DFT results

HSE06 predicts that S5SbY7 (space group Cmcm, no. 63) has a calculated band gap Eg of 0.00 eV.

WC gives Ge2Ru3Ta (space group P4/mmm, no. 123) a calculated band gap Eg of 0.00 eV.

HSE06 gives Cl6Fr2HgPd (space group I4/mmm, no. 139) a calculated band gap Eg of 2.30 eV.

PBEsol+DMFT predicts that Al3CoHfNi2Zr2 (space group Amm2, no. 38) ((001) in-plane biaxial strain of +2%, no out-of-plane cell relaxation) has a calculated band gap Eg of 0.00 eV.

HSE06+D3(BJ) predicts that Te6TiZr (space group Pm, no. 6) has a calculated band gap Eg of 0.00 eV.

In experiments on CrOCl (Pmmn), the band gap is 2.8 eV (bulk). HSE06 gives chromium(III) oxide chloride (space group Pmmn, no. 59) a calculated band gap Eg of 3.40 eV.

HSE06 predicts that CrTiVTe4 (space group Cm) has a calculated band gap Eg of 0.13 eV.

r2SCAN predicts that CuIr4Ni3 (space group Amm2, no. 38) has a calculated band gap Eg of 0.00 eV.